GGA-PBEsol gives IrCo2RuSi4 (Pm) a cell volume (8 atoms) of 99.81 Å³.
r²SCAN gives Sc6In2O (P-3m1, No. 164) a cell volume (9 atoms) of 181.3 Å³ and a volume per atom of 20.14 Å³.
r2SCAN+U gives Li2Cu3F8 (P4332, No. 212) a cell volume (52 atoms) of 613.1 Å³.
r²SCAN predicts that In3Al3As5Sb (P3m1, No. 156) has a cell volume of 319.3 Å³, a number of atoms in the cell of 12 and a volume per atom of 26.61 Å³.
GGA-PBE predicts that Zr2Mn3Fe9As7 (P-6, No. 174) has a cell volume (21 atoms) of 283.1 Å³.
r2SCAN0 predicts that cubic KTaO3 has a cell volume of 62.45 Å³ and a number of formula units Z of 1.
r²SCAN predicts that K2LiP (Cmcm, No. 63) has a cell volume of 454.8 Å³ and a number of atoms in the cell of 16.
r²SCAN gives Sc2Mg2InGa (P-6m2, No. 187) a cell volume (6 atoms) of 125.6 Å³.